Computed values

Within r2SCAN+rVV10, cubic SnH2F2 (No. 229) is found to have a formation energy of -1.28 eV per atom.
Within GW (G0W0 from r2SCAN), monoclinic ordered In0.4Ga0.6P0.8As0.2 (No. 8) (under an applied pressure of 2 GPa) is found to have a calculated min. direct gap of 1.926 eV.
tetragonal CuHg2GaSe4 (No. 121) was studied in r2SCAN+rVV10, where its Bader partial charge averaged over Cu sites equals 0.44 e, its Bader partial charge averaged over Hg sites equals 0.41 e, its Bader partial charge averaged over Ga sites equals 1.06 e and its Bader partial charge averaged over Se sites equals -0.58 e.
Within hybrid DFT (HSE06), orthorhombic ordered Sn0.875Ge0.125O2 (No. 71) is found to have a calculated E_g (with SOC) of 2.84 eV.
Within r2SCAN+U, monoclinic FeOF (No. 14) is found to have an effective mass m_n* for electrons 3° away from [101] of 2.5 m_0, an effective mass m_n* for electrons 4° away from [10−1] of 15 m_0 and an electron effective mass along b of 31 m_0.
Within N12, rhombohedral FeZn5 (No. 155) (remark: not the ground state) is found to have a net magnetic moment μ of 0.20 Bohr magnetons per atom.
A substitutional Zr impurity at the In site (Zr_{In}) in wurtzite InAs (No. 186) was studied in DD-RSH-CAM, where its charge-state transition level (+/0) referenced to the VBM equals 0.56 eV and its charge-state transition level (+/0) under the CBM equals 0.00 eV.
Within mBEEF, cubic TaNbMoRh (No. 216) is found to have a DOS within ~0.2 eV of E_F of 0.946 states/eV per atom and an average electron speed at the Fermi level of 3.633 10⁵ m/s.
ScZrPdZn (P4mm) was studied in DFT (r2SCAN), where its plasma energy ħω_p equals 3.24 eV, its root-mean-square Fermi velocity equals 3.52 ×10⁵ m/s, its interconnect figure of merit ρλ equals 17.7 ×10⁻¹⁶ Ω m², its lowest Drude plasma frequency equals 2.77 eV, its ħω_p (max) equals 3.46 eV and its ρλ along the most favorable axis equals 16.2 ×10⁻¹⁶ Ω m².
Within DD-RSH-CAM, a substitutional Ga impurity at the Zr site (Ga_{Zr}) in ordered Hf0.5Zr0.5O2 (No. 4) (remark: further charges may be stable) is found to have a charge-state transition level (+/-) referenced to the VBM of 1.91 eV and a charge-state transition level (+/-) under the CBM of 4.82 eV.
Fe7Pb7F34 (C2/m) was studied in DFT (r2SCAN) (remark: not the ground state), where its formation energy equals -2.60 eV per atom.
The (112) surface of Pd5GaP (P4/mmm) was studied in PET-MAD, where its adsorption energy of intact CH4 from a machine-learned potential, with geometries optimized by the same potential equals -0.19 eV.
Within DFT (r2SCAN), tetragonal YBiV2O8 (No. 119) (T/K = 600) is found to have a frequency at which the normalised accumulated lattice thermal conductivity reaches 50% of 55 cm-1 and a frequency at which the normalised accumulated lattice thermal conductivity reaches 90% of 312 cm-1.
Within r2SCAN with HSE06 band edges, O vacancy in HfSnO4 (Cmmm) (site 4i at 0 0.31 0, in the growth that favours it most) is found to have a charge-state +2 formation energy (E_F at the VB maximum) of -2.89 eV, a charge-state +1 formation energy (E_F at the VB maximum) of -0.42 eV, a charge-state 0 formation energy (E_F at the VB maximum) of 2.08 eV, a charge-state -1 formation energy (E_F at the VB maximum) of 6.13 eV and a charge-state -2 formation energy (E_F at the VB maximum) of 10.32 eV.
hexagonal Hf5Bi4 (No. 193) was studied in r2SCAN+rVV10, where its ρ equals 13.84 g/cc, its E_coh equals 4.99 eV per atom and its DOS(E_F) equals 0.61 per eV per atom.
Ca2PdP3 (P21/c) was studied in hybrid DFT (HSE06), where its calculated energy band gap equals 0.00 eV.
Within r2SCAN+rVV10, orthorhombic SrPdSb3 (No. 57) is found to have a principal EFG component V_zz at the Sr site of 1.38 ×10²¹ V/m², an asymmetry parameter of the electric field gradient at Sr of 0.18, a Sr quadrupolar coupling magnitude of 10.2 MHz, a highest Sr NQR frequency of 1.69 MHz, a principal EFG component V_zz at the Pd site of 3.04 ×10²¹ V/m² and an asymmetry parameter of the electric field gradient at Pd of 0.68.
Within hybrid DFT (HSE06), monoclinic ordered Ti2IrSi1.5Ge0.5 (No. 8) (remark: doubtful: it includes the strain energy of another functional's geometry) is found to have a formation energy of -0.97 eV per atom.
orthorhombic WSi (No. 38) was studied in DFT (PBEsol), where its V/N equals 14.7 Å³/atom.
Within r2SCAN+rVV10, orthorhombic RbGeI3 (No. 19) is found to have a ratio of bulk modulus to shear modulus of 1.58, a longitudinal sound velocity of 2.27 km s⁻¹, a shear sound velocity of 1.33 km s⁻¹, a v_m of 1.47 km s⁻¹, a θ_D of 130 K and a glass limit of κ_lat of 0.24 W/m-K.
Within DFT (r2SCAN), MnRu5Si4 (P4/mmm) is found to have a V/N of 12.6 Å³/atom.
Within r2SCAN+rVV10, tetragonal Tl4ZnBr6 (No. 128) is found to have a nearest-neighbour Zn–Br distance of 2.47 angstrom and a nearest-neighbour Tl–Br distance of 3.20 angstrom.
CaAs (P-62m) was studied in r2SCAN+rVV10, where its ΔE_hull equals 0.0 meV per atom, its E_coh equals 3.93 eV per atom and its ρ equals 3.67 g/cc.
Within hybrid DFT (HSE06), tetragonal NiCuTe (No. 129) is found to have a lowest zone-center optical phonon frequency (negative if imaginary) of 74.13 cm-1.